DFT results

Q: What does DFT-r2SCAN give for tetragonal CsAg2Sb2 [P4/mmm, No. 123]?
A: The V/N is 31.7 Å³ per atom.

Task: estimate the GW (G0W0@PBE) result for MgZnO2 [P4/mmm] (+1.2% biaxial strain in the (001) plane).
Answer: calculated electronic band gap 3.19 eV
Experiment gives Mg0.5Zn0.5O (alloy) a band gap of 4.5 eV (film).